Computed values

Crystal	Symmetry	System	experimental value	Functional	Remark	Result
cubic perovskite BaMoO3	Pm-3m	(111) surface, ending in BaO3 over Mo and, on the other side, ending in Mo over BaO3	-	r²SCAN	-	mean surface excess energy per unit area 1.58 J/m^2; mean surface stress (fxx + fyy)/2 (tension positive) -1.1 N/m
R-3m KYS2(10-14) on Pm-3m BaSnO3(110), fit 2	-	-	-	r2SCAN+rVV10 with HSE06 band edges	-	valence band offset ΔEv (positive if lower in BaSnO₃) 2.17 eV; conduction band offset ΔEc (positive if lower in BaSnO₃) 2.84 eV
Tl₂AgCuCl₆	I4/mmm	-	-	r2SCAN+rVV10	-	V/N 23.6 A^3/atom
CaMg4Au	Pmma	(100) surface, ending in half a plane of Mg over Mg and CaMgAu	-	r²SCAN	-	work function φ 3.29 eV
Nb₃AuZn	P2₁3	-	-	r²SCAN	-	DOS(EF) 0.73 per eV per atom
double perovskite Ca₂FeTaO₆	-	-	-	r2SCAN+U and HSE06	-	highest LO frequency of the IR-active modes 755 cm⁻¹
low-temperature V₃O₅	-	-	formation enthalpy = -1933 kJ/mol (298 K)	r2SCAN+U	-	ΔEf -2.52 eV/atom
Ti6Ga2N	P4/mmm	-	-	r²SCAN	has imaginary modes; without LO-TO splitting	highest Γ-point phonon frequency 643 cm⁻¹
BiSnSbO₆	P312	tin vacancy defect (v_Sn), in the growth environment that most promotes this defect	-	r2SCAN with HSE06 band edges	further charges may be stable	defect formation energy E^f for a mid-gap Fermi level 3.31 eV
Cr(SeO₃)F	P-1	-	-	r2SCAN+U	-	antiferromagnetic ordering temperature 37 K; mean-field ordering temperature 76 K; ΘCW -52 K; magnon bandwidth 15 meV; speed of the fastest magnons 6.3 km/s; minimum spin-wave velocity 1.7 km/s
Sc2Hf2Sn2C	I4/mmm	119Sn Mössbauer spectrum	-	r²SCAN	-	Sn isomer shift δ (vs. CaSnO₃ or SnO₂) 1.74 mm/s; Mössbauer quadrupole splitting of tin 0.43 mm/s; tin electric field gradient (Vzz) -5.22 ×10²¹ V/m²; (Vxx − Vyy)/Vzz at the Sn site 0.00
TaWCN	Pmm2	-	-	r²SCAN	-	average DOS within approximately ±0.2 eV of the Fermi level 0.068 states/eV per atom; isotropically averaged Drude plasma energy 1.760 eV; ρ × λ (directional average) 75.89 10⁻¹⁶ Ω m²
Nb₃SeS₃	P6₃/m	-	-	r²SCAN	-	interband part of Im ε(ω) at a photon energy of 3 eV 10; interband part of Im ε(ω) at a photon energy of 5 eV 10
FeRh₂In	Pm-3m	-	-	GGA-PBEsol	-	bulk modulus B 196 GPa
Tl₂C₂O₄	P2₁/c	-	-	r²SCAN	-	static relative permittivity 12.5
Ga₁₂PoS₁₁	P3m1	-	-	HSE06+D3	-	V/N 21.5 A^3/atom
RbGaCl₃	P2₁/c	-	-	r2SCAN+rVV10	-	CBM effective mass 4.40 m0
Tb2Hf2O5S2	I4/mmm	-	-	HSE	4f levels left out	calculated band gap 3.50 eV
Zr₂PtIrSi₂	Pmn2₁	-	-	r²SCAN	-	average DOS within approximately ±0.4 eV of the Fermi level 0.461 states/eV per atom; shear modulus (VRH average) 115.8 GPa; E_Hill 292.8 GPa; Poisson's ratio from the Hill-averaged bulk and shear moduli 0.264; speed of sound (longitudinal, polycrystalline) 5.812 km/s; speed of sound (shear waves, polycrystal) 3.290 km/s
Sr₃TaAs₃O	Pnma	for T = 600 K	-	r2SCAN+rVV10	-	a-axis lattice thermal conductivity of a single 100 nm grain 1.6 W/(m K); intragranular κ_lat along the b axis (grain size 100 nm) 1.6 W/(m K); κL along c in a single 100 nm grain 0.82 W/(m K)
Pt3Sn on 6H-SiC(000-1)	-	-	-	r²SCAN	-	interface energy per unit area -0.10 J/m^2
CdPbO₃	R-3	at the lattice parameters of CdSnO₃	-	PBE0	-	calculated band gap 2.13 eV
Na₂PuTe₃	C2/m	-	-	r2SCAN+rVV10	-	ΔE_hull 32 meV atom⁻¹; E_coh per atom 3.41 eV/atom; crystal density 5.87 g/cc; formation energy E_f calculated with spin–orbit coupling (SOC) -1.169 eV/atom
Sc8MgC5	C2/m	-	-	r²SCAN	-	bulk modulus B 90 GPa
BaSrSn₂Bi	Imm2	-	-	r2SCAN+rVV10	-	dip position in the reflection spectrum 460 nm; minimum reflectance of the dip 39 %
W₂CrSe₄Te₂	P3m1	-	-	vdW-DF3-opt2	not the ground state; doubtful	calculated Eg^dir 0.669 eV
KTbGeS₄	P2₁	holes	-	HSE	-	thermopower S with 1e+18 carriers/cm³ at 300 K 566 uV/K; thermopower S with 1e+19 carriers/cm³ at 300 K 368 uV/K; thermopower S with 1e+20 carriers/cm³ at 300 K 179 uV/K; thermopower S with 1e+21 carriers/cm³ at 300 K 36 uV/K
GeSiS₃	P2₁	-	-	r2SCAN+rVV10	-	ΔEf -0.53 eV/atom
Be₂Sb₂O₇	P-1	-	-	r²SCAN	-	shear modulus 104 GPa; Young's modulus of elasticity 259 GPa
FeCo5	P4/mmm	-	-	r²SCAN	-	calculated band gap 0.00 eV
Y₆AuTe₂	P-62m	-	-	r2SCAN+rVV10	-	V/N 27.3 A^3/atom
K₂HfBr₅Cl	I4mm	-	-	r2SCAN+rVV10	-	VB1–VB2 splitting 0.00 eV